Compound; Symmetry; Functional; Result
CdPbSn; Fmmm, orthorhombic; DFT (PBEsol); "cell volume 631.8 Å³; number of formula units Z 8"
HI2O5F; P1; r²SCAN+rVV10; "volume of the unit cell 122.2 Å³; number of formula units Z 1; volume per atom 13.58 Å³"
CsLiCdP2O7; Pmc2_1, orthorhombic; DFT (r2SCAN); "volume of the conventional unit cell 719.0 Å³; number of atoms in the cell 48; volume per atom 14.98 Å³"
vulcanite cupric telluride; Pmmn, orthorhombic; revPBE+D3; "volume of the unit cell 81.20 Å³; number of atoms in the cell 4; volume per atom 20.30 Å³"
Rb2U3O8(IO3)4; P-1, triclinic; DFT (r2SCAN); unit cell volume (29 atoms) 502.0 Å³
Li2FeI4; P-42m, tetragonal; DFT (r2SCAN); "unit-cell volume 249.9 Å³; number of formula units Z 1; volume per atom 35.70 Å³"
VCrH4; P4/mmm, tetragonal; DFT (r2SCAN); "volume of the unit cell 38.58 Å³; number of formula units Z 1; volume per atom 6.430 Å³"
SnGe2Si; I-42d, tetragonal; hybrid DFT (HSE06); "volume of the unit cell 394.6 Å³; number of formula units Z 4"
Cs3KLi2P2; Pm, monoclinic; PET-OMat-S+D3(BJ) (machine-learned potential); "unit cell volume 260.2 Å³; number of atoms in the cell 8"
MnFe4Co2Pd; I4/mmm; hybrid DFT (HSE06); "cell volume 208.9 Å³; number of atoms in the cell 16"
2H-tungsten(IV) sulfide; -; PET-OMAD-S+D3(BJ) (machine-learned potential); "unit cell volume 99.16 Å³; number of formula units Z 2"
B2 TiOs; Pm-3m; revTPSS; cell volume (Z = 1) 28.84 Å³